Formula & Method & Result \\
\hline
Pm-3m ScAl3(100) on R-3m RbDyS2(10-11), fit 3 & r2SCAN+rVV10 & shortest distance across 2.54 Å; interface dipole 1.66 eV \\
Fd$\bar{3}$m YNi$_2$(110)/I4$_1$md NbAs(001), coincidence cell 2 & r2SCAN+rVV10 & shortest distance across 2.45 Å \\
Fm$\bar{3}$m Cu(111)/Pm$\bar{3}$m Ca$_3$PN(110) & r2SCAN+rVV10 & shortest distance across 2.69 Å; interface dipole 2.65 eV \\
Pm$\bar{3}$m Cu$_3$Au(111)/C2/m MnPS$_3$(001) & r2SCAN+rVV10 & shortest distance across 2.45 Å; interface dipole 0.29 eV \\
Ima2 Sr$_2$In$_2$O$_5$(100)/C2/m Ga$_2$O$_3$(100), coincidence cell 2 & r2SCAN+rVV10 & shortest distance across 1.80 Å \\
C2/m Ni$_3$Sn$_4$(20$\bar{1}$)/Fm$\bar{3}$m Li$_3$Sb(111) & r2SCAN+rVV10 & shortest distance across 2.47 Å; interface dipole 1.86 eV \\
Fm$\bar{3}$m ThN(100)/C2/c GdNbO$_4$(110) & r2SCAN+rVV10 & shortest distance across 2.44 Å; interface dipole 0.86 eV \\
P2$_1$/m Pt$_6$Si$_5$(001)/P$\bar{4}$2$_1$m AgYTe$_2$(100) & r2SCAN+rVV10 & shortest distance across 2.62 Å; interface dipole -0.345 eV \\
R$\bar{3}$m PtCoO$_2$(01$\bar{1}$2)/Pnnm FeSe$_2$(101) & r2SCAN+rVV10 & shortest distance across 2.26 Å; interface dipole 0.57 eV \\
P6$_3$/mmc Co(0001)/P6$_3$/mmc WS$_2$(0001) & r2SCAN+rVV10 & shortest distance across 2.19 Å; interface dipole 0.638 eV \\
I4/m Zr$_5$Te$_4$(110)/I4$_1$md TaP(001), coincidence cell 2 & r2SCAN+rVV10 & shortest distance across 2.67 Å; contact potential -1.07 eV \\
Fd$\bar{3}$m HfW$_2$(110)/F$\bar{4}$3m ScPtSb(110) & r2SCAN+rVV10 & shortest distance across 2.63 Å; interface dipole -0.0318 eV \\
P2$_1$3 CoSi(111)/Cmc2$_1$ Si$_2$N$_2$O(110) & r2SCAN+rVV10 & shortest distance across 1.76 Å \\
P2$_1$/m HfTe$_3$(001)/I4/mmm PbF$_4$(001) & r2SCAN+rVV10 & shortest distance across 2.89 Å; interface dipole -3.54 eV \\
Pmmn CuTe(001)/Cmc2$_1$ Bi$_2$GeO$_5$(110) & r2SCAN+rVV10 & shortest distance across 3.52 Å; interface dipole -0.0530 eV \\
P4/nmm TaMoN(001) on F-43m ZnS(110) & r2SCAN+rVV10 & shortest distance across 2.65 Å; interface dipole -1.96 eV \\
R$\bar{3}$m Bi(01$\bar{1}$2)/Pa$\bar{3}$ MgSe$_2$(100) & r2SCAN+rVV10 & shortest distance across 3.19 Å; interface dipole -0.26 eV \\
P4$_1$2$_1$2 SiO$_2$(100)/P$\bar{6}$2m SrAs(10$\bar{1}$0) & r2SCAN+rVV10 & shortest distance across 2.29 Å; interface dipole 2.75 eV \\
I4/mcm Ta$_5$Si$_3$(110)/F$\bar{4}$3m YNiSb(110) & r2SCAN+rVV10 & shortest distance across 2.24 Å; interface dipole 0.58 eV \\
Pm$\bar{3}$m ScPt(110)/Fm$\bar{3}$m Na$_2$O(110), coincidence cell 4 & r2SCAN+rVV10 & shortest distance across 1.99 Å; interface dipole 2.46 eV \\
I$\bar{4}$2d ZnSnP$_2$(110)/P$\bar{4}$m2 HgCdTe$_2$(100) [zincblende (110)] & r2SCAN+rVV10 & shortest distance across 2.43 Å \\
P$\bar{6}$m2 NbN(10$\bar{1}$2)/Fm$\bar{3}$m CaS(100), coincidence cell 2 & r2SCAN+rVV10 & shortest distance across 2.37 Å; interface dipole 1.39 eV \\
Pnma Ni$_2$Si(101)/P6$_3$/mmc Mg$_3$BN$_3$(10$\bar{1}$2) & r2SCAN+rVV10 & shortest distance across 1.77 Å \\
C2/m TaAs2(100) on P63mc ZnS(0001)A [4H polytype] & r2SCAN+rVV10 & shortest distance across 2.38 Å; interface dipole 0.01 eV \\
Pm$\bar{3}$m LaCd(110)/P4$_3$2$_1$2 Cu$_2$S(100) & r2SCAN+rVV10 & shortest distance across 2.54 Å; interface dipole -1.51 eV \\
F$\bar{4}$3m CdS(110)/Pn$\bar{3}$m Cu$_2$O(110) & r2SCAN+rVV10 & shortest distance across 2.14 Å \\
P4/mmm CoPt(100) on Fdd2 Ag2O3(110) & r2SCAN+rVV10 & shortest distance across 1.72 Å; interface dipole -2.16 eV \\
P2$_1$3 CoSi(100)/Fm$\bar{3}$m PbS(100) & r2SCAN+rVV10 & shortest distance across 2.30 Å \\
Pnma BiCuS$_2$(001)/F$\bar{4}$3m InP(100) & r2SCAN+rVV10 & shortest distance across 2.20 Å \\
C2/m Ni$_3$Sn$_4$(100)/Fdd2 Au$_2$O$_3$(010) & r2SCAN+rVV10 & shortest distance across 1.86 Å; interface dipole -1.86 eV \\
P4/mmm BaNb$_4$O$_6$(001)/R$\bar{3}$m CuGaO$_2$(01$\bar{1}$2) & r2SCAN+rVV10 & shortest distance across 2.10 Å; interface dipole -0.953 eV \\
P63/mmc Ti2AlN(0001) on I-42d ZnSiAs2(110), fit 2 & r2SCAN+rVV10 & shortest distance across 2.43 Å; interface dipole 0.380 eV \\